At the Ziman's formula (on r²SCAN's electron-phonon coupling, with PBEsol's spin-orbit correction) level, W2CuAl5 [P4/mmm, No. 123] shows a temperature coefficient of the phonon-limited resistivity at 300 K (r2SCAN, with any spin-orbit correction) of 0.383 % per K.
At the Ziman's formula (on r²SCAN's electron-phonon coupling, with PBEsol's spin-orbit correction) level, Mg3Ta5Au4 [P4/mmm, No. 123] (spin-orbit: if heavy) shows a temperature coefficient of the phonon-limited resistivity at 300 K (r2SCAN, with any spin-orbit correction) of 0.347 % per K.
At the Ziman's formula (on r²SCAN's electron-phonon coupling, with PBEsol's spin-orbit correction) level, Ta3Tc [P4/nmm, No. 129] (spin-orbit: if heavy) shows a temperature coefficient of the phonon-limited resistivity at 300 K (r2SCAN, with any spin-orbit correction) of 0.361 % per K.